First-principles data

| formula | symmetry | theory | result |
|---|---|---|---|
| trigonal Zn₂MgS₃ | P3m1 | DFT (r2SCAN) | volume of the unit cell 123.1 Å³; number of atoms in the cell 6 |
| MgPb3SnS5 | R3m | DFT (r2SCAN) | volume of the unit cell (hexagonal axes, Z = 3) 732.5 Å³ |
| cubic Pd₃LuS₄ | Pm-3n | DFT (PBE) | volume of the unit cell (16 atoms) 297.0 Å³; volume per atom 18.56 Å³ |
| Ag2MgHgAs2S6 | P1 | DFT (PBEsol) | volume of the unit cell (12 atoms) 250.9 Å³; volume per atom 20.91 Å³ |
| orthorhombic strontium stannate (SrSnO₃) | Cmcm | DFT (PBEsol) | volume of the unit cell (20 atoms) 263.2 Å³; volume per atom 13.16 Å³ |
| hexagonal Cd₃STe₂ | P6₃mc | r2SCAN+SOC | volume of the unit cell 381.4 Å³; number of formula units Z 2 |
| monoclinic lithium potassium molybdate (KLiMoO₄) | Cm | DFT (PBEsol) | volume of the unit cell 469.7 Å³; number of formula units Z 4; volume per atom 16.78 Å³ |
| monoclinic Cd₂ZnMg₃Te₆ | Cm | DFT (PBEsol) | volume of the unit cell 784.0 Å³; number of atoms in the cell 24; volume per atom 32.67 Å³ |
| monoclinic Ba₇Hf₄O₁₇ | C2/c | r2SCAN+rVV10 | volume of the unit cell (Z = 4) 1716 Å³ |
| rhombohedral Sn₂CdSrO₆ | R3 | hybrid DFT (HSE06) | volume of the unit cell (hexagonal axes, Z = 3) 384.0 Å³; volume per atom 12.80 Å³ |
| Mg6Cd2Zn4Te3S9 | Pm | MACE-MPA-0 (machine-learned potential) | volume of the unit cell 605.8 Å³; number of atoms in the cell 24 |
| 2H-tungsten diselenide | P6₃/mmc | r2SCAN+D3(BJ) | volume of the unit cell 123.2 Å³; number of atoms in the cell 6 |